First-principles data

Task: estimate the PBEsol result for CoFePt (#62) (constrained to the FeCoNi lattice).
Answer: mean nearest-neighbour distance 2.419 Å and average of the 12 shortest interatomic distances from the Pt site 2.485 Å

Q: What does HSE06 give for CNRb (#160) (constrained to the KCN lattice)?
A: The mean nearest-neighbour distance is 1.734 Å and the average of the 8 shortest interatomic distances from the Rb site is 3.132 Å.

Q: What does r²SCAN give for the (100) surface of SrRh2SiAs (I4mm) (6.2 Å film)?
A: The mean nearest-neighbour distance is 2.497 Å, the film thickness (nucleus to nucleus) is 4.787 Å and the shortest interatomic distance is 2.254 Å.

Q: What does r²SCAN give for a (11-20) slab of AsB₂InP₂ (#156) (slab thickness = 5.2 Å)?
A: The mean nearest-neighbour distance is 2.015 Å, the film thickness (nucleus to nucleus) is 4.704 Å and the shortest interatomic distance is 1.738 Å.